{"formula": "MgInAlTe4", "sg": "I-4", "xc": "HSE06 hybrid DFT", "unit cell volume [Å³]": 477.7, "number of formula units Z": 2}